Computed values

We ran r²SCAN shifted to the HSE06 gap on Ag2Ba2F7 [C2/m] and found that its calculated absorption threshold measured from the band-gap energy is 0.01 eV and its direct optical absorption onset E_onset at 10 μm⁻¹ is 0.91 eV.
We ran DFT-PBEsol on BeZnHg3Te5 [Pm] and found that its mixing energy relative to BeZn4Te5 and BeHg4Te5 in the R3m structure is 7.444 meV per atom.
We ran r²SCAN+rVV10 on K2MnTe4Zn2 [C2/m] and found that its absolute value of eQV_zz/h at the zinc nucleus is 8.01 MHz, its highest Zn NQR frequency is 2.36 MHz, its main component Vzz of the EFG tensor at Mn is 6.95 ×10²¹ V/m², its Mn quadrupolar asymmetry parameter ηQ is 0.05, its absolute value of eQV_zz/h at the manganese nucleus is 55.4 MHz and its highest Mn NQR frequency is 16.6 MHz.
When holes in the valence band of BeP2 (beryllium diphosphide) [C2/c] is calculated with r²SCAN+SOC (remark: The undoped crystal's own electrons and holes change the coefficient by 10 μV/K or more up to 10¹⁸ per cm³ at 900 K, and the second set's often at heavier doping and lower temperature too. Those values hang on the gap, and on giving electrons and holes the same relaxation time. r2SCAN usually makes a gap too narrow. HSE06 gives these bands a gap of 1.53 eV), the largest ratio of power factor to scattering time at 300 K with a thermopower of at least 100 μV/K in magnitude is 9.3 ×10¹⁰ W/(m K² s).
We ran DFT (r2SCAN) on CaHf4O12Sr3 [Pm] and found that its K0 is 167 GPa.
We ran r²SCAN+rVV10 with HSE06 band edges on interstitial Mg in Mg2HgTe3 [Cc] (in the growth that favours it most) (remark: further charges may be stable) and found that its defect formation energy at mid-gap is 1.30 eV.
When a v_Si center in GeN4SiZn2 [I-4] (in equilibrium with the phases into which the crystal would decompose) is calculated with r²SCAN with HSE06 band edges (remark: further charges may be stable), the defect formation energy at mid-gap is 6.96 eV.
We ran DFT (r2SCAN) on Lu12MnO28Ta3 [C2] and found that its density is 9.49 g cm⁻³, its signed distance to the hull of all other phases (positive above) is 26 meV per atom and its atomization energy per atom is 7.14 eV/atom.